Computed values

| Formula | Symmetry | Method | Result |
|---|---|---|---|
| Ni$_3$PdSc$_4$ | No. 166 | SOGGA | volume of the conventional unit cell (hexagonal axes) 378.1 Å³; number of atoms in the cell 24; volume per atom 15.75 Å³ |
| ScHfAg | P21/m | HSEsol | cell volume V 122.2 Å³; number of formula units Z 2 |
| alpha-FeNaO$_2$ | - | r²SCAN+U | volume of the conventional unit cell (hexagonal axes, 12 atoms) 127.4 Å³; volume per atom 10.62 Å³ |
| (NO2)8Ir(AsF6)7F6 | P-1 | r²SCAN+rVV10 | unit cell volume 965.6 Å³; number of atoms in the cell 80 |